{"compound": "trigonal GdH3", "space_group": "P-3c1", "system": "(10-11) slab, terminated by 2 H over H and Gd, from the bulk band edges", "method": "HSE06", "valence band maximum below the vacuum level [eV]": 4.35}
{"compound": "GaSb", "system": "zinc interstitial migration, q=0", "method": "HSE06", "remark": "At the lowest form or the saddle a carrier is only weakly bound, and spreads over much of the supercell", "E_m (3D) [eV]": 1.57}
{"compound": "Pt2Pd2Co3Ni", "space_group": "C2/m", "method": "PBEsol", "volume [Å³/atom]": 12.8}
{"compound": "orthorhombic ScCoH3", "space_group": "Cmcm", "method": "r²SCAN", "magnitude of e²qQ/h at the Co site [MHz]": 22.9, "highest ν_NQR(Co) [MHz]": 4.73}
{"compound": "cubic AuInSn", "space_group": "F-43m", "method": "r²SCAN", "N(E_F) including spin-orbit coupling [per eV per atom]": 0.32}
{"compound": "orthorhombic Na2AgAs", "space_group": "Cmcm", "system": "mobile holes (h⁺)", "method": "HSE06 with spin–orbit coupling", "S (900 K, doping 1e+18 cm⁻³) [μV/K]": 702, "S (900 K, doping 1e+19 cm⁻³) [μV/K]": 515, "S (900 K, doping 1e+20 cm⁻³) [μV/K]": 322, "S (900 K, doping 1e+21 cm⁻³) [μV/K]": 154}
{"compound": "monoclinic Ca2Al3Si3O13", "space_group": "P2_1/m", "method": "r²SCAN", "mean Ca Bader volume [Å³]": 11.9, "mean Al Bader volume [Å³]": 3.2, "mean Si Bader volume [Å³]": 2.8, "mean O Bader volume [Å³]": 14.1}
{"compound": "monoclinic Sc2Pd2Au", "space_group": "C2/c", "method": "r²SCAN", "optical dielectric constant (real part, 633 nm)": -0.22, "absorptive part ε_2 of the complex permittivity for 633 nm light": 15}
{"compound": "rhombohedral Pb3CdSnS5", "space_group": "R3m", "system": "ε_[0001] = +1%, uniaxial", "method": "PBEsol", "frequency of the lowest Γ-point optical mode (negative values denote imaginary frequencies) [cm^-1]": 35.41}
{"compound": "Sc2Ti4Sn3N3", "space_group": "C2/c", "method": "r²SCAN", "formation energy from the elements [eV per atom]": -1.24}
{"compound": "MgO", "system": "pair made of a magnesium vacancy defect and a magnesium vacancy defect (Vac_Mg–Vac_Mg)", "method": "r²SCAN", "remark": "v_Mg–v_Mg(0) can rearrange into a lower defect; the host may rearrange around v_Mg–v_Mg(0)", "metastable (-1/0) defect level above the top of the valence band [eV]": 0.23}
{"compound": "orthorhombic BeCdSeTe", "space_group": "Pmm2", "method": "PET-MAD-S 1.6 (machine-learned potential)", "frequency of the lowest Γ-point optical mode (negative values denote imaginary frequencies) [cm^-1]": 67.87}